orthorhombic ordered Ti3In0.25Ga0.75 (space group Pmmm) by r2SCAN meta-GGA -> energy above the ground-state hull 18 meV per atom, cohesive energy of the solid 4.49 eV per atom, DOS at the Fermi level 0.91 per eV per atom, band-structure Sommerfeld coefficient γ_band 8.52 mJ/(mol K²), theoretical density 5.57 g/cm3
SrAl2Se4 (space group Cccm) by r2SCAN+rVV10 -> phonon entropy at 50 K 31.5 J/(mol K), phonon entropy at 100 K 88.9 J/(mol K), phonon entropy at 200 K 177.1 J/(mol K), phonon entropy at 298 K 238.7 J/(mol K), phonon entropy at 600 K 354.9 J/(mol K), phonon entropy at 1000 K 443.1 J/(mol K)
tetragonal BaNiRhP2 (space group I-4m2) by r2SCAN meta-GGA -> energy above the ground-state hull 40 meV per atom, cohesive energy of the solid 4.73 eV per atom, DOS at the Fermi level 0.76 per eV per atom, band-structure Sommerfeld coefficient γ_band 9.00 mJ/(mol K²), theoretical density 6.21 g/cm3
monoclinic Co2Rh2Pt (space group C2/m) by r2SCAN meta-GGA -> energy above the ground-state hull 54 meV per atom, cohesive energy of the solid 5.22 eV per atom, DOS at the Fermi level 0.93 per eV per atom, band-structure Sommerfeld coefficient γ_band 10.90 mJ/(mol K²), theoretical density 13.06 g/cm3, E_form (SOC) -0.018 eV per atom
trigonal Sc3PtZn2 (space group P-3m1) by ab initio molecular dynamics (r2SCAN, at a learned potential's melting point) -> enthalpy of fusion from ab initio molecular dynamics 120.6 kJ/mol, (V_liquid − V_solid)/V_solid at Tm 7.2 %, AIMD crystal volume at the calculated melting temperature 19.24 Å3/atom, melt density from ab initio molecular dynamics at the calculated melting temperature 6.18 g/cm3, mean self-diffusion coefficient D of the liquid at the calculated melting temperature from ab initio molecular dynamics 1.2 10⁻⁵ cm²/s, DFT-MD melt DOS(EF) at the computed melting point 0.82 per eV and atom
monoclinic Na5UO6 (space group C2/m) by r2SCAN meta-GGA -> Cv (T = 50 K) 40 J/(mol K), Cv (T = 100 K) 119 J/(mol K), Cv (T = 200 K) 217 J/(mol K), Cv (T = 298 K) 256 J/(mol K), Cv (T = 600 K) 287 J/(mol K), Cv (T = 1000 K) 295 J/(mol K)
hcp Mn by DFT (PBEsol) -> absolute entropy at 298.15 K 28.30 J/(mol K); vs experimental value: Mn (SOL-A, I-43m): standard entropy = 7.65 cal/(mol K) (298 K)
tetragonal Hf2Au (space group I4/mmm) by r2SCAN meta-GGA -> energy above the ground-state hull 0.0 meV per atom, cohesive energy of the solid 5.84 eV per atom, DOS at the Fermi level 0.28 per eV per atom, band-structure Sommerfeld coefficient γ_band 2.01 mJ/(mol K²), theoretical density 15.11 g/cm3, E_form (SOC) -0.478 eV per atom
tetragonal VSn2 (space group I4/mcm) by r2SCAN meta-GGA -> energy above the ground-state hull 4 meV per atom, cohesive energy of the solid 3.81 eV per atom, DOS at the Fermi level 0.32 per eV per atom, band-structure Sommerfeld coefficient γ_band 2.25 mJ/(mol K²), theoretical density 7.63 g/cm3, E_form (SOC) -0.078 eV per atom
rhombohedral Mg2RuGa3 (space group R-3m), (0001) in-plane biaxial strain of -3% by PBEsol+DMFT -> electronic specific heat coefficient 5.160 mJ/(mol K²)
cubic perovskite BaMoO3 (space group Pm-3m), +0.5% uniaxial strain along [001] by PBEsol+DMFT -> electronic specific heat coefficient 8.330 mJ/(mol K²)
hexagonal Ba3AuIn3Ge2 (space group P-62m) by r2SCAN meta-GGA -> energy above the ground-state hull 95 meV per atom, cohesive energy of the solid 3.32 eV per atom, DOS at the Fermi level 0.34 per eV per atom, band-structure Sommerfeld coefficient γ_band 7.20 mJ/(mol K²), theoretical density 6.93 g/cm3, E_form (SOC) -0.607 eV per atom
monoclinic AgTa4S8 (space group Pm) by r2SCAN+rVV10 -> energy above the ground-state hull 7 meV per atom, cohesive energy of the solid 5.83 eV per atom, DOS at the Fermi level 0.37 per eV per atom, band-structure Sommerfeld coefficient γ_band 11.4 mJ/(mol K²), theoretical density 7.11 g/cm3, E_form (SOC) -1.119 eV per atom
VN (space group P-62m), on the lattice of TiN by PBEsol+DMFT -> electronic specific heat coefficient 1.998 mJ/(mol K²); vs experimental value: unstrained VN (B1, Fm-3m): Sommerfeld coefficient = 8.6 mJ/(mol K²) (low-temperature specific heat)
LiAg3O2 (space group Ibam), element: Ag by r2SCAN, harmonic, at constant volume -> molar heat capacity at constant volume at 298 K (harmonic, r²SCAN) 129.6 J/(mol K)
Zr2RhAs (space group Amm2) by r2SCAN meta-GGA -> energy above the ground-state hull 87 meV per atom, cohesive energy of the solid 5.94 eV per atom, DOS at the Fermi level 0.77 per eV per atom, band-structure Sommerfeld coefficient γ_band 7.28 mJ/(mol K²), theoretical density 8.03 g/cm3
triclinic Ag3TcI2F6 (space group P-1) by r2SCAN meta-GGA -> energy above the ground-state hull 0.0 meV per atom, cohesive energy of the solid 3.39 eV per atom, DOS at the Fermi level 0.51 per eV per atom, band-structure Sommerfeld coefficient γ_band 14.4 mJ/(mol K²), theoretical density 5.60 g/cm3, E_form (SOC) -1.499 eV per atom
cubic ScPdNiGa (space group F-43m) by PBEsol+DMFT -> electronic specific heat coefficient 5.840 mJ/(mol K²)
tetragonal TiNbGe (space group I4/mmm) by r2SCAN meta-GGA -> energy above the ground-state hull 46 meV per atom, cohesive energy of the solid 5.58 eV per atom, DOS at the Fermi level 0.53 per eV per atom, band-structure Sommerfeld coefficient γ_band 3.78 mJ/(mol K²), theoretical density 6.97 g/cm3
tetragonal SrRuGe3 (space group I4mm) by r2SCAN meta-GGA -> energy above the ground-state hull 63 meV per atom, cohesive energy of the solid 4.37 eV per atom, DOS at the Fermi level 0.53 per eV per atom, band-structure Sommerfeld coefficient γ_band 6.30 mJ/(mol K²), theoretical density 6.66 g/cm3
monoclinic Ba2AlGeP (space group P21/m) by r2SCAN+rVV10 -> phonon entropy at 50 K 32.0 J/(mol K), phonon entropy at 100 K 80.0 J/(mol K), phonon entropy at 200 K 148.5 J/(mol K), phonon entropy at 298 K 194.0 J/(mol K), phonon entropy at 600 K 278.0 J/(mol K), phonon entropy at 1000 K 341.0 J/(mol K)
rhombohedral PtS2 (space group R-3m) by r2SCAN+rVV10 -> phonon entropy at 50 K 7.2 J/(mol K), phonon entropy at 100 K 21.0 J/(mol K), phonon entropy at 200 K 51.3 J/(mol K), phonon entropy at 298 K 75.6 J/(mol K), phonon entropy at 600 K 124.2 J/(mol K), phonon entropy at 1000 K 161.7 J/(mol K); vs experimental value: PtS2 (P-3m1): standard entropy = 74.9 J/(mol K) (single crystal, 298 K)
rhombohedral CsBiF6 (space group R-3) by r2SCAN meta-GGA -> phonon entropy at 50 K 56.0 J/(mol K), phonon entropy at 100 K 119.2 J/(mol K), phonon entropy at 200 K 212.0 J/(mol K), phonon entropy at 298 K 277.6 J/(mol K), phonon entropy at 600 K 406.4 J/(mol K), phonon entropy at 1000 K 505.6 J/(mol K)
Sr5Ca3Te8 (space group R-3m) by r2SCAN+rVV10 -> Cv (T = 50 K) 198 J/(mol K), Cv (T = 100 K) 323 J/(mol K), Cv (T = 200 K) 378 J/(mol K), Cv (T = 298 K) 389 J/(mol K), Cv (T = 600 K) 397 J/(mol K), Cv (T = 1000 K) 398 J/(mol K)
orthorhombic ordered CoAs0.5P0.5 (space group Pmn21) by r2SCAN meta-GGA -> energy above the ground-state hull 76 meV per atom, cohesive energy of the solid 4.26 eV per atom, DOS at the Fermi level 0.32 per eV per atom, band-structure Sommerfeld coefficient γ_band 1.50 mJ/(mol K²), theoretical density 7.59 g/cm3
cubic CaCl2 (space group Fm-3m) by PET-OMAD-S (machine-learned potential) -> minimum optical phonon frequency ω_min at the Γ point (imaginary modes negative) 158.0 cm-1, mean linear thermal expansivity at room temperature 27.16 10⁻⁶/K, Grüneisen coefficient at a temperature of 300 K 2.116, Cp(300 K) 75.12 J/(mol K), absolute entropy at 298.15 K 107.43 J/(mol K); vs experimental value: CaCl2 (Pnnm): linear thermal expansion coefficient = 22.3 10⁻⁶/K (300 to 463 K), standard entropy = 108.4 J/(mol K) (298 K); CaCl2 (α): heat capacity = 72.8 J/(mol K) (298.15 K)
rhombohedral Al2CS (space group R-3m) by a learned potential, harmonic, on a structure that the potential relaxed and DFT didn't -> ω_upper/ω_lower of the lowest phonon gap (MLIP, 1 if none) 1.12, zero-point energy from a machine-learned potential 76.1 meV per atom, S_vib (298 K, MLIP) 61.6 J/(mol K)
tetragonal Y5Pd4Pt (space group P4/mmm) by r2SCAN meta-GGA -> energy above the ground-state hull 44 meV per atom, cohesive energy of the solid 5.24 eV per atom, DOS at the Fermi level 0.54 per eV per atom, band-structure Sommerfeld coefficient γ_band 12.8 mJ/(mol K²), theoretical density 8.29 g/cm3, E_form (SOC) -0.960 eV per atom
monoclinic TlCuOsO5 (space group C2/c) by r2SCAN+U -> energy above the ground-state hull 73 meV per atom, DOS at the Fermi level 0.11 per eV per atom, band-structure Sommerfeld coefficient γ_band 2.08 mJ/(mol K²), theoretical density 8.16 g/cm3, E_form (SOC) -0.975 eV per atom
V5Ni (space group P2/m), +0.5% biaxial strain in the (001) plane by PBEsol+DMFT -> electronic specific heat coefficient 24.762 mJ/(mol K²)
rhombohedral TiTa4 (space group R-3m), (0001) in-plane biaxial strain of -1.2% by PBEsol+DMFT -> electronic specific heat coefficient 19.730 mJ/(mol K²)
monoclinic ScAl3Ir2CoNi (space group Cm) by PBEsol+DMFT -> electronic specific heat coefficient 9.560 mJ/(mol K²)